Formula	Symmetry	System	Method	Remark	Result
Nb$_4$VMn$_5$(110) surface	P4/mmm	8.5 Å thick film	r²SCAN	doubtful	density of states within about 0.2 eV of the Fermi energy 0.682 states/eV per atom; spin polarization near E$_F$ -5.72 %; highest spin magnetic moment among all atomic sites 3.162 Bohr magnetons
CaCu$_2$O$_4$	I4$_1$/a	-	GGA-PBEsol	-	lowest zone-centre optic mode frequency (negative when imaginary) 164.5 cm⁻¹; mean phonon thermal conductivity κ$_{ph}$ at a temperature of 300 K 14.13 W/m-K; κ$_L$ perpendicular to c at 300 K 12.92 W/m-K; κ$_L$ along the c axis at 300 K 16.55 W/m-K; lattice thermal conductivity (κ$_{xx}$ + κ$_{yy}$ + κ$_{zz}$)/3 at 300 K with one isotope per element 14.28 W/m-K
CaCu$_5$In	R$\bar{3}$m	-	r²SCAN	-	ε$_2$^inter(3 eV) 9.3; ε$_2$^inter(5 eV) 4.4
LaPO4	P6222	electrons	r²SCAN with spin–orbit coupling	The electrons are so heavy that they may hop rather than move in bands, which the calculation assumes	(S²σ/τ)_max at T = 300 K 0.87 ×10¹⁰ W/(m K² s); (S²σ/τ)_max at T = 600 K 0.75 ×10¹⁰ W/(m K² s); (S²σ/τ)_max at T = 900 K 0.65 ×10¹⁰ W/(m K² s)
SrPtAl2Ge	I4mm	-	r²SCAN	-	single-crystal elastic constant C11 148 GPa; single-crystal elastic constant C12 43.1 GPa; single-crystal elastic constant C13 64.3 GPa; single-crystal elastic constant C33 145 GPa; single-crystal elastic constant C44 53.9 GPa; single-crystal elastic constant C66 54.3 GPa
D022 NbAl3	I4/mmm	-	linear response in r²SCAN	-	electron-phonon coupling parameter λ$_{el}$-ph 0.08
Tl2MgSn2S6	C2/m	-	r²SCAN+rVV10	-	average Bader volume of Tl 30.3 Å^3; average Bader volume of Mg 5.8 Å^3; average Bader volume of Sn 14.5 Å^3; average Bader volume of S 28.5 Å^3
Sr$_2$Pd$_2$Bi$_3$	Cmcm	-	r²SCAN+rVV10	-	ε$_2$^inter(3 eV) 8.6; ε$_2$^inter(5 eV) 5.9